Computed values

Q: What does r2SCAN+rVV10 give for Fm-3m CoSi2(111) on P4/nmm SnO(001)?
A: The shortest nearest-neighbor distance across the interface is 2.51 Å and the interface dipole is 1.35 eV.

Task: estimate the r2SCAN+rVV10 result for orthorhombic BaPd (010) grown on cubic ZnSe (100).
Answer: shortest nearest-neighbor distance across the interface 2.49 Å and interface dipole -3.27 eV

Q: What does r2SCAN+rVV10 give for orthorhombic SrSn (010) grown on B1 KF (100)?
A: The shortest nearest-neighbor distance across the interface is 2.50 Å and the interface dipole is 2.05 eV.

Task: estimate the r2SCAN+rVV10 result for Cmcm ZrSi2(010) on I-42d ZnGeAs2(100).
Answer: shortest nearest-neighbor distance across the interface 2.33 Å

Q: What does r2SCAN+rVV10 give for tetragonal CuAl2 (110) grown on trigonal SiO2 (01-11)?
A: The shortest nearest-neighbor distance across the interface is 1.88 Å and the interface dipole is 0.16 eV.

Task: estimate the r2SCAN+rVV10 result for hexagonal AuSn (0001) grown on rhombohedral As (0001).
Answer: shortest nearest-neighbor distance across the interface 2.47 Å and contact potential difference V_CPD 0.36 eV

Q: What does r2SCAN+rVV10 give for Fd-3m YPt2(100) on P-42m AgIn5Se8(001)?
A: The shortest nearest-neighbor distance across the interface is 2.59 Å and the interface dipole is -1.76 eV.

Q: What does r2SCAN+rVV10 give for face-centered cubic Pd (100) grown on tetragonal Ba2HfS4 (001)?
A: The shortest nearest-neighbor distance across the interface is 2.26 Å and the interface dipole is 2.08 eV.

Task: estimate the r2SCAN+rVV10 result for monoclinic Cu6Sn5 (100) grown on TiO2 (101) [I41/amd].
Answer: shortest nearest-neighbor distance across the interface 1.94 Å and interface dipole -0.60 eV

Task: estimate the r2SCAN+rVV10 result for Im-3m Fe(100) on F-43m BP(100).
Answer: shortest nearest-neighbor distance across the interface 2.22 Å

Q: What does r2SCAN+rVV10 give for cubic TiW (110) [bcc (110)] grown on orthorhombic Zn2SnO4 (100) [spinel (110)]?
A: The shortest nearest-neighbor distance across the interface is 1.90 Å and the interface dipole is 0.0270 eV.

Q: What does r2SCAN+rVV10 give for cubic Ca (110) grown on orthorhombic Bi2SiO5 (110)?
A: The shortest nearest-neighbor distance across the interface is 2.15 Å and the interface dipole is 0.42 eV.